Simulation summary

- MgCd2ZnTe4 [#82]: r²SCAN+rVV10 lattice thermal conductivity along a at 300 K by the Boltzmann equation in r2SCAN 4.73 W/(m K), lattice thermal conductivity along b at 300 K by the Boltzmann equation in r2SCAN 4.73 W/(m K), lattice thermal conductivity along c at 300 K by the Boltzmann equation in r2SCAN 4.38 W/(m K), free path beyond which half of the heat is carried at 300 K by the Boltzmann equation in r2SCAN 202.8 nm, mean lattice thermal conductivity with one isotope of each element at 300 K by the Boltzmann equation in r2SCAN 4.68 W/(m K), share of the heat-carrying phonons' scattering that is by four-phonon collisions at 300 K by the Boltzmann equation in r2SCAN 22.0 %
- MgAl4SiP6 [P21]: r²SCAN lattice thermal conductivity along a at 300 K by the Boltzmann equation in r2SCAN 39.04 W/(m K), lattice thermal conductivity along b at 300 K by the Boltzmann equation in r2SCAN 42.36 W/(m K), lattice thermal conductivity along c at 300 K by the Boltzmann equation in r2SCAN 39.44 W/(m K), free path beyond which half of the heat is carried at 300 K by the Boltzmann equation in r2SCAN 325.8 nm, mean lattice thermal conductivity with one isotope of each element at 300 K by the Boltzmann equation in r2SCAN 40.35 W/(m K), share of the heat-carrying phonons' scattering that is by four-phonon collisions at 300 K by the Boltzmann equation in r2SCAN 6.6 %
- CaIn2P2 [P63/mmc]: r²SCAN lattice thermal conductivity along a at 300 K by the Boltzmann equation in r2SCAN 6.31 W/(m K), lattice thermal conductivity along b at 300 K by the Boltzmann equation in r2SCAN 6.31 W/(m K), lattice thermal conductivity along c at 300 K by the Boltzmann equation in r2SCAN 5.43 W/(m K), free path beyond which half of the heat is carried at 300 K by the Boltzmann equation in r2SCAN 77.4 nm, mean lattice thermal conductivity with one isotope of each element at 300 K by the Boltzmann equation in r2SCAN 6.04 W/(m K), share of the heat-carrying phonons' scattering that is by four-phonon collisions at 300 K by the Boltzmann equation in r2SCAN 5.1 %
- CaAl2O4 (calcium monoaluminate) [#11]: r²SCAN lattice thermal conductivity along a at 300 K by the Boltzmann equation in r2SCAN 21.60 W/(m K), lattice thermal conductivity along b at 300 K by the Boltzmann equation in r2SCAN 16.25 W/(m K), lattice thermal conductivity along c at 300 K by the Boltzmann equation in r2SCAN 12.47 W/(m K), free path beyond which half of the heat is carried at 300 K by the Boltzmann equation in r2SCAN 40.7 nm, mean lattice thermal conductivity with one isotope of each element at 300 K by the Boltzmann equation in r2SCAN 16.81 W/(m K), share of the heat-carrying phonons' scattering that is by four-phonon collisions at 300 K by the Boltzmann equation in r2SCAN 3.5 %
- NbBr4 [C2/m]: r²SCAN+rVV10 lattice thermal conductivity along a at 300 K by the Boltzmann equation in r2SCAN 0.70 W/(m K), lattice thermal conductivity along b at 300 K by the Boltzmann equation in r2SCAN 4.39 W/(m K), lattice thermal conductivity along c at 300 K by the Boltzmann equation in r2SCAN 0.71 W/(m K), free path beyond which half of the heat is carried at 300 K by the Boltzmann equation in r2SCAN 14.0 nm, mean lattice thermal conductivity with one isotope of each element at 300 K by the Boltzmann equation in r2SCAN 1.92 W/(m K), share of the heat-carrying phonons' scattering that is by four-phonon collisions at 300 K by the Boltzmann equation in r2SCAN 17.6 %
- Cu2GeO3 [#8]: r²SCAN lattice thermal conductivity along a at 300 K by the Boltzmann equation in r2SCAN 6.14 W/(m K), lattice thermal conductivity along b at 300 K by the Boltzmann equation in r2SCAN 5.91 W/(m K), lattice thermal conductivity along c at 300 K by the Boltzmann equation in r2SCAN 10.39 W/(m K), free path beyond which half of the heat is carried at 300 K by the Boltzmann equation in r2SCAN 63.3 nm, mean lattice thermal conductivity with one isotope of each element at 300 K by the Boltzmann equation in r2SCAN 7.62 W/(m K), share of the heat-carrying phonons' scattering that is by four-phonon collisions at 300 K by the Boltzmann equation in r2SCAN 13.4 %
- MgAl2SnAs4 [#121]: r²SCAN+rVV10 lattice thermal conductivity along a at 300 K by the Boltzmann equation in r2SCAN 21.11 W/(m K), lattice thermal conductivity along b at 300 K by the Boltzmann equation in r2SCAN 21.11 W/(m K), lattice thermal conductivity along c at 300 K by the Boltzmann equation in r2SCAN 18.60 W/(m K), free path beyond which half of the heat is carried at 300 K by the Boltzmann equation in r2SCAN 238.3 nm, mean lattice thermal conductivity with one isotope of each element at 300 K by the Boltzmann equation in r2SCAN 20.84 W/(m K), share of the heat-carrying phonons' scattering that is by four-phonon collisions at 300 K by the Boltzmann equation in r2SCAN 10.0 %
- La6WO12 [#148]: r²SCAN lattice thermal conductivity along a at 300 K by the Boltzmann equation in r2SCAN 3.26 W/(m K), lattice thermal conductivity along b at 300 K by the Boltzmann equation in r2SCAN 3.26 W/(m K), lattice thermal conductivity along c at 300 K by the Boltzmann equation in r2SCAN 4.32 W/(m K), free path beyond which half of the heat is carried at 300 K by the Boltzmann equation in r2SCAN 31.5 nm, mean lattice thermal conductivity with one isotope of each element at 300 K by the Boltzmann equation in r2SCAN 3.62 W/(m K), share of the heat-carrying phonons' scattering that is by four-phonon collisions at 300 K by the Boltzmann equation in r2SCAN 4.6 %